First-principles data

| crystal | space group | functional | result |
|---|---|---|---|
| NdZnIn | P63/mmc | r2SCAN | unit cell volume (6 atoms) 146.6 Å³ |
| MgAgAs-type HfNiSn | - | PBEsol | cell volume V 219.7 Å³; number of atoms in the cell 12; volume per atom 18.31 Å³ |
| Cs₂KLuF₆ | Fm3̄m, #225 | r2SCAN | unit cell volume (Z = 4) 821.2 Å³; volume per atom 20.53 Å³ |
| BiSF | P2<sub>1</sub>2<sub>1</sub>2<sub>1</sub>, No. 19 | r2SCAN+rVV10 | unit cell volume 229.7 Å³; number of formula units Z 4 |
| Zr<sub>2</sub>V<sub>2</sub>PtSe<sub>10</sub> | P3m1, No. 156 | r2SCAN+rVV10 | unit cell volume (15 atoms) 341.6 Å³ |
| PbHfO<sub>3</sub> | C2/m, No. 12 | HISS | unit-cell volume (20 atoms) 302.7 Å³ |
| alpha-Bi<sub>2</sub>O<sub>2</sub>(SeO<sub>3</sub>) | Aem2, No. 39 | r2SCAN | cell volume V (Z = 8) 1036 Å³ |
| Tl<sub>2</sub>Ga<sub>2</sub>SeTe<sub>3</sub> | Fmm2, No. 42 | MACE-MPA-0 (machine-learned potential) | unit cell volume 1013 Å³; number of atoms in the cell 32 |
| Hf<sub>4</sub>As<sub>8</sub>O<sub>27</sub> | P1, No. 1 | r2SCAN | volume of the conventional unit cell (Z = 1) 622.8 Å³ |
| MnCoPtAl | F-43m | WC | unit cell volume 207.1 Å³; number of formula units Z 4 |
| MgMo<sub>2</sub>(OH)Te<sub>4</sub>Br | P3m1, No. 156 | HSE06+D3 | unit cell volume (10 atoms) 196.3 Å³ |
| Ba<sub>2</sub>Zr<sub>2</sub>CdAl<sub>7</sub> | P-3m1, No. 164 | r2SCAN | cell volume (Z = 1) 322.2 Å³ |
| CaRhO<sub>2</sub>S | P4/mmm, No. 123 | PBE | conventional cell volume (Z = 1) 76.02 Å³; volume per atom 15.20 Å³ |
| Na2Si3O7 | P-421m | r2SCAN | conventional cell volume (Z = 2) 283.4 Å³ |
| TaCuAl<sub>2</sub> | I4/mmm, No. 139 | optB86b-vdW | unit-cell volume (8 atoms) 123.1 Å³ |
| CrBrCl | Pmn2<sub>1</sub>, No. 31 | r2SCAN+rVV10 | cell volume V (Z = 2) 145.5 Å³ |
| CuBiSe<sub>2</sub> | R3m, No. 160 | PBEsol | unit cell volume (hexagonal axes, Z = 3) 311.5 Å³ |
| Cs2GeF6 | Fm-3m | PBE+D3(BJ) | unit cell volume (36 atoms) 750.0 Å³ |
| MgHg3TeSe3 | Cm | r2SCAN | unit cell volume 482.7 Å³; number of formula units Z 2 |
| Ag<sub>8</sub>Ga | I4/mmm, No. 139 | GFN1-xTB (tight binding) | cell volume (18 atoms) 336.1 Å³ |
| C<sub>2</sub>BrNO | P-1, No. 2 | r2SCAN+D3(BJ) | unit cell volume 189.0 Å³; number of formula units Z 2 |
| rocksalt ScSb | - | SevenNet-0 (machine-learned potential) | unit cell volume 206.8 Å³; number of atoms in the cell 8 |
| TiWO5 | I4mm | LDA | unit cell volume (14 atoms) 238.7 Å³ |
| TaVO4 | Cmmm | PET-OMat-S (machine-learned potential) | cell volume (12 atoms) 138.5 Å³ |
| Rb<sub>8</sub>Pd<sub>3</sub>PtGe<sub>4</sub>O<sub>16</sub> | P-4, No. 81 | r2SCAN | cell volume V 1350 Å³; number of formula units Z 2 |
| orthorhombic NiGe | Pnma, No. 62 | SevenNet-0 (machine-learned potential) | volume of the conventional unit cell 109.2 Å³; number of atoms in the cell 8 |
| Rb<sub>2</sub>ZnTiSe<sub>4</sub> | C2, No. 5 | r2SCAN | unit cell volume 509.3 Å³; number of formula units Z 2 |
| Sc<sub>2</sub>Te<sub>2</sub>O<sub>6</sub>ClF | Pm, No. 6 | r2SCAN | conventional cell volume (12 atoms) 210.1 Å³; volume per atom 17.50 Å³ |
| SrHfO<sub>3</sub> | Imma, No. 74 | PBEsol | unit-cell volume 268.9 Å³; number of atoms in the cell 20 |
| Co<sub>4</sub>W<sub>2</sub>Si<sub>3</sub>Ge | Amm2, No. 38 | PBEsol | conventional cell volume 247.1 Å³; number of formula units Z 2 |
| PdNi<sub>2</sub>AgSn<sub>2</sub> | Cmmm, No. 65 | MACE-MPA-0 (machine-learned potential) | volume of the unit cell (Z = 2) 220.5 Å³ |
| Ti<sub>10</sub>B<sub>5</sub>CSi<sub>4</sub> | Pm, No. 6 | r2SCAN | unit cell volume (20 atoms) 265.8 Å³; volume per atom 13.29 Å³ |